When orthorhombic Rb10Li4Fe5O20 (Cmc2_1) is calculated with r2SCAN+U (remark: the magnetic order is undecided), the total magnetic moment is 10.00 μB per formula unit.

We ran DFT (PBEsol) on orthorhombic Ta3AlC (Cmcm) and found that its total spin moment per formula unit is 0.00 μB.

We ran r2SCAN meta-GGA on orthorhombic KNaAu (Pnma) and found that its net magnetic moment is 0.00 μB per formula unit.

We ran r2SCAN+rVV10 on orthorhombic Cu2SnS3 (C222) and found that its magnetic moment per formula unit is 0.00 μB.

We ran r2SCAN+rVV10 on trigonal GaTeCl (P3m1) and found that its net magnetic moment is 0.00 μB/formula unit.

When orthorhombic FeWO4Br (Imm2) is calculated with r2SCAN+U+rVV10, the magnetic moment is 0.00 μB per formula unit.

We ran r2SCAN meta-GGA on tetragonal NaAlS2 (P4_12_12) and found that its magnetic moment is 0.00 μB per formula unit.

We ran vdW-DF-cx on orthorhombic NiSO4 (Cmcm) (remark: in its own antiferromagnetic order) and found that its total magnetic moment per formula unit is 0.00 Bohr magnetons.

We ran r2SCAN meta-GGA on tetragonal LaCeAg2O2Te2 (P4mm) and found that its magnetic moment per formula unit is 0.00 μB.

When monoclinic In2AlN3 (Cc) is calculated with r2SCANh, the total magnetic moment is 0.00 μB/formula unit.

We ran WC on monoclinic Fe3PtNi2 (C2/m) (remark: another spin order may be lower) and found that its net magnetic moment is 9.74 μB per formula unit.

We ran r2SCAN+U+rVV10 on MnIBr3 (P2/c) and found that its net moment is 0.00 μB/formula unit.

When TaTiCo4Al4 (Cmmm) is calculated with r2SCAN meta-GGA (remark: another spin order may be lower), the total spin moment per formula unit is 6.43 μB.

When CaV3O8 (C2/m) is calculated with DFT (PBEsol), the total magnetic moment is 1.00 μB per formula unit.

When monoclinic Ba2VO4 (P2_1/c) is calculated with r2SCAN+U, the total spin moment is 1.00 μB/formula unit.

When orthorhombic Cs2NiFeO4 (P222_1) is calculated with r2SCAN+U, the total spin moment is 0.00 μB/formula unit.